First-principles data

With r2SCAN+D4, we obtain for Ag2SiS3 (space group P2_1/c, no. 14) a unit-cell volume of 504.5 Å³ and a number of formula units Z of 4. With PET-OMat-S+D3(BJ) (machine-learned potential), we obtain for β-Si3N4 (space group P6_3/m, no. 176) a conventional cell volume of 146.1 Å³ and a number of atoms in the cell of 14. Calculations on ScPb2TaO6 (space group P4/mmm) with PET-OMat-S (machine-learned potential) yield a cell volume (10 atoms) of 137.7 Å³ and a volume per atom of 13.77 Å³. Calculations on GeS2 (space group P4_2/nmc, no. 137) with PET-MAD-S 1.6+D3(BJ) (machine-learned potential) yield a cell volume V (Z = 2) of 134.3 Å³ and a volume per atom of 22.38 Å³. Calculations on ordered Mg0.5Zn0.5 (space group Cmmm, no. 65) with r2SCAN-L yield a volume of the unit cell (8 atoms) of 138.0 Å³. Calculations on Sn2PbSi (space group C2, no. 5) with HISS yield a unit-cell volume of 502.1 Å³ and a number of formula units Z of 4. Calculations on Li3In2AlTe6 (space group I-42d, no. 122) with r2SCAN+rVV10 yield a cell volume (48 atoms) of 1519 Å³. With HSE, we obtain for YPd3Al2 (space group P6/mmm, no. 191) a unit cell volume of 104.9 Å³, a number of atoms in the cell of 6 and a volume per atom of 17.48 Å³. With HSE, we obtain for CuGa3As2Te2 (space group P-4m2, no. 115) a conventional cell volume of 201.5 Å³ and a number of atoms in the cell of 8. Calculations on Ni3AuIn4 (space group Im-3m, no. 229) with r²SCAN yield a cell volume V (16 atoms) of 262.4 Å³. Calculations on C20H11N3 (space group P-1, no. 2) with r2SCAN+rVV10 yield a unit cell volume of 660.3 Å³ and a number of atoms in the cell of 68. With HSE, we obtain for TiV3CN3 (space group Pm-3m, no. 221) a unit-cell volume (8 atoms) of 69.58 Å³. Calculations on Ag12Sn3Sb (space group Pmm2, no. 25) with PET-OMat-S (machine-learned potential) yield a cell volume V (Z = 1) of 312.8 Å³ and a volume per atom of 19.55 Å³. With MACE-MPA-0 (machine-learned potential), we obtain for HfGeO4 (space group P4/nbm, no. 125) a unit cell volume (12 atoms) of 124.8 Å³. With r²SCAN, we obtain for BaSr2Cu6Ga3 (space group C2/m, no. 12) a conventional cell volume of 511.7 Å³ and a number of formula units Z of 2. Calculations on NiAuSn8 (space group C222, no. 21) with PET-OMat-S (machine-learned potential) yield a conventional cell volume of 499.7 Å³ and a number of atoms in the cell of 20. With PET-MAD-S 1.6+D3(BJ) (machine-learned potential), we obtain for ZrSnN2Cl2 (space group Pmm2) a unit-cell volume of 116.4 Å³ and a number of formula units Z of 1. With r²SCAN, we obtain for Li3Ag4CuCd4In8S20 (space group I-4, no. 82) a unit-cell volume of 1914 Å³ and a number of atoms in the cell of 80. With r²SCAN, we obtain for MgPd5Al4 (space group P4/mmm, no. 123) a unit-cell volume of 145.4 Å³, a number of formula units Z of 1 and a volume per atom of 14.54 Å³. Calculations on Th2Si (space group I4/mcm, no. 140) with r²SCAN yield a unit-cell volume (Z = 4) of 327.1 Å³. Calculations on Pd2NiSi6 (space group Immm, no. 71) with MACE-MPA-0 (machine-learned potential) yield a cell volume V (18 atoms) of 277.5 Å³. Calculations on In2SbTe (space group R-3m, no. 166) with r²SCAN yield a volume of the unit cell (hexagonal axes) of 348.5 Å³ and a number of atoms in the cell of 12. With r²SCAN, we obtain for Hf2Cr3Al (space group R-3m, no. 166) a unit cell volume (hexagonal axes) of 302.2 Å³, a number of atoms in the cell of 18 and a volume per atom of 16.79 Å³. Calculations on LiMgPdSb (space group F-43m, no. 216) with r²SCAN yield a unit cell volume of 284.5 Å³ and a number of formula units Z of 4. With r2SCAN+rVV10, we obtain for CsKAuP (space group P2_1/m, no. 11) a unit cell volume of 245.6 Å³ and a number of formula units Z of 2. With LDA, we obtain for TeI2 (space group P4_2/mnm, no. 136) a unit cell volume (Z = 2) of 261.0 Å³. With PET-OMat-S (machine-learned potential), we obtain for 4H-ZnS (space group P63mc) a unit-cell volume (8 atoms) of 161.8 Å³. Calculations on Sr2ZnCoO4 (space group Cmc21) with r2SCAN+U yield a unit-cell volume (Z = 4) of 468.8 Å³. With r²SCAN, we obtain for Ra3BaSi2O4 (space group P2_1/m, no. 11) a volume of the unit cell (20 atoms) of 483.4 Å³. Calculations on Li4NH (space group I41/a) with r²SCAN yield a volume of the conventional unit cell (Z = 4) of 229.6 Å³ and a volume per atom of 9.565 Å³. Calculations on ZnVPO6 (space group Cm) with r²SCAN yield a unit cell volume (Z = 2) of 208.0 Å³ and a volume per atom of 11.55 Å³. Calculations on CuMg2AlSe4 (space group Pmn2_1, no. 31) with r²SCAN yield a volume of the conventional unit cell (Z = 2) of 383.0 Å³.